Ti₂ZnGa in P4/mmm, no. 123 / r²SCAN / elastic constant (C11) 227 GPa / elastic constant (C12) 46.2 GPa / elastic constant (C13) 85.7 GPa / elastic constant (C33) 169 GPa / elastic constant (C44) 104 GPa / elastic constant (C66) 38.3 GPa
CsFeO₂ in Fd3̄m, no. 227 / r²SCAN+U / elastic constant (C11) 93.9 GPa / elastic constant (C12) 76.3 GPa / elastic constant (C44) 40.1 GPa
Ta₆S in P1̄, no. 2 / r²SCAN / elastic constant (C45) 7.6 GPa / elastic constant (C46) -2.1 GPa / elastic constant (C56) 18.7 GPa
SrNi₂Rh₃ in P6/mmm, no. 191 / r²SCAN / elastic constant (C11) 230 GPa / elastic constant (C12) 100 GPa / elastic constant (C13) 107 GPa / elastic constant (C33) 263 GPa / elastic constant (C44) 76.0 GPa
Ho₂ZrS₅ in Pnma, no. 62 / r²SCAN / elastic constant (C11) 134 GPa / elastic constant (C12) 69.7 GPa / elastic constant (C13) 58.6 GPa / elastic constant (C22) 175 GPa / elastic constant (C23) 58.5 GPa / elastic constant (C33) 157 GPa
Ba₂CuF₆ in Cmce, no. 64 / r²SCAN / elastic constant (C11) 87.8 GPa / elastic constant (C12) 50.4 GPa / elastic constant (C13) 45.4 GPa / elastic constant (C22) 92.4 GPa / elastic constant (C23) 45.0 GPa / elastic constant (C33) 66.3 GPa
Ba₂Ir₂Si₂B in C2/m, no. 12 / r²SCAN / elastic constant (C11) 162 GPa / elastic constant (C12) 38.1 GPa / elastic constant (C13) 32.9 GPa / elastic constant (C22) 149 GPa / elastic constant (C23) 41.2 GPa / elastic constant (C33) 87.5 GPa
TiNb₁₂Al₃ in Pmmm, no. 47 / r²SCAN / elastic constant (C11) 267 GPa / elastic constant (C12) 121 GPa / elastic constant (C13) 114 GPa / elastic constant (C22) 252 GPa / elastic constant (C23) 120 GPa / elastic constant (C33) 267 GPa
aluminum phosphate in P2₁, no. 4 / r²SCAN / elastic constant (C44) 18.3 GPa / elastic constant (C55) 24.6 GPa / elastic constant (C66) 24.4 GPa / elastic constant (C15) 9.2 GPa / elastic constant (C25) 18.2 GPa / elastic constant (C35) -5.1 GPa
Ti₂CO in I4₁/amd, no. 141 / r²SCAN / elastic constant (C11) 552 GPa / elastic constant (C12) 116 GPa / elastic constant (C13) 110 GPa / elastic constant (C33) 402 GPa / elastic constant (C44) 147 GPa / elastic constant (C66) 168 GPa
Nd₂Ni₅B₄ in C2/m, no. 12 / r²SCAN / elastic constant (C11) 301 GPa / elastic constant (C12) 116 GPa / elastic constant (C13) 93.8 GPa / elastic constant (C22) 245 GPa / elastic constant (C23) 97.4 GPa / elastic constant (C33) 262 GPa
Ca₂FeAl₂Si₄BO₁₆ in P1̄, no. 2 / r²SCAN+U / elastic constant (C11) 258 GPa / elastic constant (C12) 81.6 GPa / elastic constant (C13) 68.5 GPa / elastic constant (C22) 237 GPa / elastic constant (C23) 88.3 GPa / elastic constant (C33) 184 GPa
HfZrGa2 in Amm2 / r²SCAN / elastic constant (C44) 73.2 GPa / elastic constant (C55) 63.2 GPa / elastic constant (C66) 141 GPa
C₈H₁₂Br₂O in P1̄, no. 2 / r²SCAN+rVV10 / elastic constant (C45) -0.7 GPa / elastic constant (C46) -1.2 GPa / elastic constant (C56) -1.1 GPa
Y₆ON₅ in C2/m, no. 12 / r²SCAN / elastic constant (C46) 2.8 GPa
Mg₂MnSe₃ in Imm2, no. 44 / r²SCAN+rVV10 and HSE06 / elastic constant (C44) 23.4 GPa / elastic constant (C55) 23.6 GPa / elastic constant (C66) 9.1 GPa